DFT results

Within r2SCAN, NbO2F (space group Ima2) is found to have a highest linear electro-optical (Pockels) coefficient of 62.3 pm/V, a maximum electro-optic figure of merit n³r of 664 pm/V and a maximum electro-optic figure of merit n³r/ε (ε along the field) of 18.3 pm/V.

high-pressure orthorhombic iron tetraphosphide was studied in r2SCAN, where its highest linear electro-optical (Pockels) coefficient equals 1.16 pm/V, its maximum electro-optic figure of merit n³r equals 81.8 pm/V and its maximum electro-optic figure of merit n³r/ε (ε along the field) equals 3.32 pm/V.

Within r2SCAN, LaY<sub>3</sub>Sc<sub>4</sub>O<sub>12</sub> (space group Pm) is found to have a highest linear electro-optical (Pockels) coefficient of 0.70 pm/V, a maximum electro-optic figure of merit n³r of 6.34 pm/V and a maximum electro-optic figure of merit n³r/ε (ε along the field) of 0.22 pm/V.

BaB<sub>2</sub>S<sub>4</sub> (space group Cc) was studied in r2SCAN, where its highest linear electro-optical (Pockels) coefficient equals 3.66 pm/V, its maximum electro-optic figure of merit n³r equals 37.5 pm/V and its maximum electro-optic figure of merit n³r/ε (ε along the field) equals 4.27 pm/V.

Within r2SCAN, CoAsS (space group Pca21) is found to have a highest linear electro-optical (Pockels) coefficient of 1.09 pm/V, a maximum electro-optic figure of merit n³r of 87.4 pm/V and a maximum electro-optic figure of merit n³r/ε (ε along the field) of 3.80 pm/V.

Within r2SCAN and r2SCAN+rVV10, YAlSe<sub>3</sub> (space group Pm) is found to have a highest linear electro-optical (Pockels) coefficient of 3.69 pm/V, a maximum electro-optic figure of merit n³r of 43.5 pm/V and a maximum electro-optic figure of merit n³r/ε (ε along the field) of 3.42 pm/V.

Within r2SCAN, GaAl<sub>4</sub>P<sub>5</sub> (space group Imm2) is found to have a highest linear electro-optical (Pockels) coefficient of 1.07 pm/V, a maximum electro-optic figure of merit n³r of 22.9 pm/V and a maximum electro-optic figure of merit n³r/ε (ε along the field) of 2.32 pm/V.

ZnIn2TiO6 (space group R3) was studied in r2SCAN, where its highest linear electro-optical (Pockels) coefficient equals 15.1 pm/V, its maximum electro-optic figure of merit n³r equals 143 pm/V and its maximum electro-optic figure of merit n³r/ε (ε along the field) equals 5.35 pm/V.